DFT results

With r2SCAN + SOC, we obtain for V6Cr5Ge (Immm) an E_MAE of 0.00 meV per magnetic atom.

Calculations on HfMn2 (R-3m) with r2SCAN + SOC yield an E_MAE of 0.23 meV per magnetic atom, a magnetic hardness parameter √(K/(μ₀M_s²)) of 2.70, an upper limit of the energy product of 55 kJ/m³ and a μ₀M_spin of 0.53 T.

Calculations on Sc3TiFe8 (R3m) with r2SCAN + SOC yield an E_MAE of -0.0007 meV per magnetic atom and a μ₀M_spin of 0.92 T.

With r2SCAN + SOC, we obtain for MnSO4 (F-43m) an E_MAE of -0.028 meV per magnetic atom.

With r2SCAN + SOC, we obtain for V2RhAu (P4/mmm) an E_MAE of -0.21 meV per magnetic atom.

With r2SCAN + SOC, we obtain for Ni2CoSe4 (Cm) an E_MAE of 0.19 meV per magnetic atom.

Calculations on NiGePoO (P4/nmm) with r2SCAN + SOC yield an E_MAE of 0.45 meV per magnetic atom.